Simulation summary

Nb2VO3 in P4/mmm, double counting: following, bands: pbesol, kelvin: 600 by PBEsol+DMFT at 600 K -> magnetic-ion contribution to the states at the poorer edge of the DMFT gap (0 if there is no gap or a wide band sets it) 0.00 %
AlCu₂GaO₄ in P-6m2 by r²SCAN (remark: doubtful: two programs disagree under PBEsol) -> directional harmonic mean hole mass ⟨1/m_h*⟩⁻¹ 3.187 m_0
Ga₂GeY in P4/mmm by r²SCAN -> density of states at the Fermi energy 0.39 per eV per atom
Cmcm SnSe(010) on P63/mmc InSe(0001) by r²SCAN+rVV10 with HSE06 band edges -> E_v(SnSe) - E_v(InSe) 1.26 eV, E_c(SnSe) - E_c(InSe) 0.63 eV
BiLaO₃ in R3c by r²SCAN -> La phonon band center 133 cm⁻¹, Bi phonon band center 103 cm⁻¹, O phonon band center 330 cm⁻¹
Rb₃S₃Zr in C2/m by HSE06 -> calculated minimum direct band gap 1.05 eV, calculated band gap with SOC 0.86 eV
Be₂Cs₃H₈Na in P-3m1 by r²SCAN -> minimum beryllium–hydrogen bond distance d_min 1.45 Å, minimum sodium–hydrogen bond distance d_min 2.39 Å, minimum cesium–hydrogen bond distance d_min 2.98 Å
ZnS in P3m1, at 600 K by r²SCAN -> lattice thermal conductivity 12 W m-1 K-1, isotope-pure lattice thermal conductivity (LTC) 13 W m-1 K-1, lattice contribution to the thermal conductivity with 100 nm grains 5.9 W m-1 K-1, lattice thermal diffusivity α_L 6.0 mm²/s, volumetric specific heat at constant volume 2.06 MJ/(m³ K), specific-heat-weighted anharmonic phonon linewidth in percent of frequency 4.0
Ba₃O₈V₂ in R-3m, +1.5% strain applied along the [1-100] axis by r²SCAN -> wavenumber of the lowest-lying optical phonon at the Brillouin zone centre (negative if imaginary) 39.05 cm⁻¹, average ε_∞ 3.667, n_avg (long-wavelength limit, mean over directions) 1.915
OZn, nearest-neighbor Al_Zn–Ga_Zn pair by HSE06 -> binding energy (> 0 is attractive) for Al_Zn⁺ + Ga_Zn⁺ → (Al_Zn-Ga_Zn)²⁺ -0.59 eV
I4₁/a ZrGeO₄(001) on P-3m1 La₂O₂S(0001) by r²SCAN+rVV10 with HSE06 band edges -> E_v(ZrGeO₄) - E_v(La₂O₂S) -2.18 eV, E_c(ZrGeO₄) - E_c(La₂O₂S) -0.44 eV
Fm-3m HfC(100) with a P6₃/mmc Pm(0001) overlayer by r²SCAN+rVV10 -> work of interfacial separation 2.42 J m⁻², closest atomic contact across the interface 2.51 Å, ΔΦ (Pm relative to HfC) -0.93 eV
Ca15Sc(AsO3)(SeO3)15 in P1 by r²SCANh -> calculated bandgap 4.57 eV
FeMg₆MnO₈ in P4/mmm by r²SCAN+U -> minimum iron–oxygen bond distance d_min 2.07 Å, minimum magnesium–oxygen bond distance d_min 2.10 Å, minimum manganese–oxygen bond distance d_min 2.14 Å
Ba₂HgPSb in P2₁/m by r²SCAN+rVV10 -> enthalpy of formation -1.02 eV atom⁻¹
AlO₃Y in P2₁/m by HSE06 -> calculated bandgap 6.01 eV